Computed values

At the DFT-r2SCAN level, tetragonal InBiLi2Te4 (space group I-42m, No. 121) shows an ε_inf of 10.99.
At the DFT-r2SCAN level, YMgGe (space group P63/mmc) (on the lattice of YAuGe) shows an average distance from each atom to its closest neighbor of 2.754 Å and an average of the 3 shortest interatomic distances from the Mg site of 2.553 Å.
According to DD-r2SCANH with spin-orbit coupling, SrTiN2 (space group P4/nmm) has a DD-r²SCANH direct–fundamental gap difference E_g,dir − E_g of 0.00 eV.
As measured, VO2 (P21/c) has a work function of 4.81 eV. At the DFT-PBE level, the (001) facet of rutile vanadium(IV) oxide (space group P4_2/mnm, No. 136) (5.7 Å slab) shows a vacuum work function of 4.9 eV.
At the PET-OMAD-S (machine-learned potential) level, Hg4Te3Se (space group P-43m) shows a ΔH_f of -0.1 eV per atom.
According to DFT-r2SCAN, the (201) facet of orthorhombic Pd2LaSi (space group Pnma, No. 62) has a surface energy γ of 1.1 J m-2.
According to DFT-r2SCAN, SrYNi2P2 (space group P63/mmc) has a ρ(300 K) of 19 uOhm cm.
At the DFT-PBEsol level, cubic Ru3FeNb4Sb4 (space group P-43m, No. 215) shows a polycrystalline transverse sound velocity of 2.863 km/s and a θ_D^el of 360.3 K.
At the DFT-r2SCAN level, Mg3In (space group R-3m) shows a square root of the Fermi-surface average of v_F² of 9.12 10⁵ m/s and an intermediate-to-minimum plasma frequency ratio of 1.0.
According to DFT-PBEsol, FeMoPAs (space group P3m1) has a computed band gap of 0.0 eV.
At the Boltzmann transport at a constant relaxation time (r2SCAN's bands fitted to HSE06's, with spin-orbit coupling) level, rhombohedral HgCaO2 (space group R-3m, No. 166) (temperature: 300, bands: hse06, doping: 19) shows an n-type Seebeck coefficient S (10¹⁹ cm⁻³, 300 K, CRTA) of -400 μV/K, a m*_cond (10¹⁹ electrons/cm³, 300 K) of 0.69 m0, a Fermi surface complexity factor at an electron concentration of 10¹⁹ cm⁻³ and 300 K of 5.8, a power factor S²σ at optimal electron doping at 300 K for a relaxation time of 10 fs of 19.5 μW/(cm K²), a best-axis power factor S²σ at optimal electron doping at 300 K for a relaxation time of 10 fs of 27.1 μW/(cm K²) and a thermoelectric power factor (PF) anisotropy ratio, best/worst axis, with electron doping optimized for the best axis (T = 300 K) of 6.5.
At the r2SCAN fit to orders, Monte Carlo level, monoclinic manganic phosphate (MnPO4) (space group C2/c, No. 15) shows a Curie temperature from energy mapping of 27 K.
According to r2SCAN with spin-orbit coupling, monoclinic WPb2O5 (space group C2/m, No. 12) has a r²SCAN spin-splitting energy ΔE at the VBM of 0.000 meV, a r2SCAN Rashba coefficient α_R at the valence band maximum of 0.00 eV Å, a r²SCAN spin-splitting energy ΔE at the CBM of 0.000 meV, a r²SCAN conduction-band-edge Rashba constant of 0.00 eV Å and a valley splitting Δ_v of the valence band edge at the r²SCAN level of 0.000 meV.
According to DFT-r2SCAN, CsRbAgAu (space group F-43m) has a net spin moment of 0.0 Bohr magnetons per atom.
At the r2SCAN+rVV10 level, Ni2ZrS4 (space group C2/m) shows a computed minimum vertical gap between the valence and conduction bands of 0.32 eV.
At the DFT-HSE06 level, orthorhombic Al3In2Li5S10 (space group C222, No. 21) shows a computed minimum vertical gap between the valence and conduction bands of 3.94 eV.
According to DFT-r2SCAN, tetragonal ZrPt2F8 (space group I422, No. 97) has a cell volume per atom of 14 Å^3/atom.
According to DFT-PBE, tetragonal Ni4DyB4 (space group P4_2/n, No. 86) (remark: 4f levels left out) has a computed band gap of 0.0 eV.
According to PET-MAD-S 1.6 (machine-learned potential), trigonal GaAlScN3 (space group P3m1, No. 156) has a lowest zone-center optical phonon frequency (negative if imaginary) of 140.6 cm^-1, an orientation-averaged phonon thermal conductivity at 300 K of 10.22 W/mK, a 300 K lattice thermal conductivity (LTC) transverse to the c axis of 10.63 W/mK, a κ_ph ∥ c at 300 K of 9.388 W/mK and an average lattice thermal conductivity of the isotopically pure crystal at 300 K of 10.27 W/mK.
At the PBE+D3(BJ) level, an ultrathin sheet of monoclinic Ga2In2SSe3 (space group Cm, No. 8) (number of layers: 2) shows an energy of cleavage of 0.3 J m-2.
At the r2SCAN+rVV10 level, hexagonal SnNaAs (space group P6_3mc, No. 186) shows a density of 4.47 g/cm³ and a cohesion energy of 2.97 eV per atom.
At the DFT-PBEsol level, rhombohedral Ga2Cu4Pd (space group R-3m, No. 166) shows a density of 9.34 g/cm³ and a density of states at the Fermi level of 0.31 per eV per atom.
At the r2SCAN+rVV10 level, monoclinic Y8C3I9 (space group C2/m, No. 12) shows a density of 5.38 g/cm³, an energy above the lowest-energy combination of other phases of 39 meV atom⁻¹, a cohesion energy of 4.79 eV per atom and a density of states at the Fermi level of 0.27 per eV per atom.
According to DFT-r2SCAN, monoclinic Nb2BiTbO8 (space group P2, No. 3) (remark: without LO-TO splitting) has an ω_max(Γ) of 773 cm^-1.